Mg2Sc2Cu (space group I4/mmm) was studied in DFT (LDA), where its elastic constant C33 equals 58.58 GPa, its elastic constant C44 equals 56.02 GPa, its Poisson's ratio (Hill average) equals 0.295, its longitudinal speed of sound in a polycrystal equals 5.323 km/s, its transverse speed of sound in a polycrystal equals 2.871 km/s and its elastic Debye temperature equals 356.1 K.
Rh₃NiZn₄ (space group P4/mmm) was studied in hybrid DFT (HSE06), where its elastic constant C33 equals 250.2 GPa, its elastic constant C44 equals 104.2 GPa and its Poisson's ratio (Hill average) equals 0.303.
blue gold (AuIn₂) was studied in vdW-DF3-opt2, where its elastic constant C33 equals 82.0 GPa, its elastic constant C44 equals 19.0 GPa and its elastic constant C66 equals 19.0 GPa.
NaCrSi2O6 (space group C2/c) was studied in SCAN, where its elastic constant C33 equals 310 GPa, its elastic constant C44 equals 76.8 GPa and its elastic constant C66 equals 105 GPa.
NbRu₅PtAl₅ (space group I4̄m2) was studied in hybrid DFT (HSE06), where its elastic constant C33 equals 422.8 GPa, its elastic constant C44 equals 122.0 GPa, its Poisson's ratio (Hill average) equals 0.263, its longitudinal speed of sound in a polycrystal equals 6.600 km/s, its transverse speed of sound in a polycrystal equals 3.740 km/s and its elastic Debye temperature equals 518.2 K.
Within DFT-PBEsol, BaCaBi (space group P4/nmm) is found to have an elastic constant C33 of 51.07 GPa, an elastic constant C44 of 3.09 GPa, a Poisson's ratio (Hill average) of 0.356, a longitudinal speed of sound in a polycrystal of 2.619 km/s, a transverse speed of sound in a polycrystal of 1.240 km/s and an elastic Debye temperature of 124.0 K.
Within DFT-PBEsol, Si5GeSn4 (space group I-4m2) is found to have an elastic constant C33 of 103.6 GPa, an elastic constant C44 of 49.79 GPa, a Poisson's ratio (Hill average) of 0.240, a Vickers hardness (empirical estimate) of 6.110 GPa, a longitudinal speed of sound in a polycrystal of 5.168 km/s and a transverse speed of sound in a polycrystal of 3.022 km/s.
NbPtSi (space group P6₃mc) was studied in DFT-PBEsol, where its elastic constant C33 equals 201.9 GPa, its elastic constant C44 equals 76.22 GPa, its Drude plasma energy (mean over directions) equals 3.538 eV, its Drude plasma energy (in the basal plane) equals 3.671 eV, its Drude plasma energy (along c) equals 3.256 eV and its resistivity times mean free path, ρλ (mean over directions) equals 13.76 10⁻¹⁶ Ω m².
Ca₄AsSe₂Cl (space group I4/mmm) was studied in DFT (LDA), where its elastic constant C33 equals 104.5 GPa, its elastic constant C44 equals 24.70 GPa, its Poisson's ratio (Hill average) equals 0.236, its longitudinal speed of sound in a polycrystal equals 5.168 km/s, its transverse speed of sound in a polycrystal equals 3.037 km/s and its elastic Debye temperature equals 346.8 K.
SrMg₂Cu₂ (space group I4/mmm) was studied in hybrid DFT (HSE06), where its elastic constant C33 equals 55.35 GPa, its elastic constant C44 equals 20.89 GPa, its Poisson's ratio (Hill average) equals 0.391, its longitudinal speed of sound in a polycrystal equals 3.731 km/s, its transverse speed of sound in a polycrystal equals 1.578 km/s and its elastic Debye temperature equals 187.1 K.
Within DFT-PBEsol, V4GaC2As (space group P-6m2) is found to have an elastic constant C33 of 330.0 GPa, an elastic constant C44 of 168.7 GPa, a Poisson's ratio (Hill average) of 0.233, a longitudinal speed of sound in a polycrystal of 7.495 km/s, a transverse speed of sound in a polycrystal of 4.422 km/s and an elastic Debye temperature of 644.9 K.
Zr₂TaSiC₄ (space group P3m1) was studied in hybrid DFT (HSE06), where its elastic constant C33 equals 312.3 GPa, its elastic constant C44 equals 37.45 GPa, its Poisson's ratio (Hill average) equals 0.348, its longitudinal speed of sound in a polycrystal equals 6.257 km/s, its transverse speed of sound in a polycrystal equals 3.024 km/s and its elastic Debye temperature equals 418.0 K.
NbSnS₂Se₂ (space group P3̄m1) was studied in rVV10, where its elastic constant C33 equals 44.12 GPa, its elastic constant C44 equals 13.37 GPa and its Poisson's ratio (Hill average) equals 0.252.
Within B3LYP, NaCl-type sodium bromide is found to have an elastic constant C33 of 36.4 GPa, an elastic constant C44 of 10.6 GPa and an elastic constant C66 of 10.6 GPa. Measurements on it find a C44 of 9.7 GPa (rock-salt, single crystal, 293 K).
LiF (space group Fm-3m) was studied in BEEF-vdW, where its elastic constant C33 equals 102 GPa, its elastic constant C44 equals 62.8 GPa and its elastic constant C66 equals 62.8 GPa. Experiment gives it a C44 of 63 GPa (rock-salt, single crystal, 293 K).
BaAuIn₃ (space group I4mm) was studied in optPBE-vdW, where its elastic constant C33 equals 59.91 GPa, its elastic constant C44 equals 21.38 GPa, its Poisson's ratio (Hill average) equals 0.319, its longitudinal speed of sound in a polycrystal equals 2.881 km/s, its transverse speed of sound in a polycrystal equals 1.485 km/s and its elastic Debye temperature equals 161.0 K.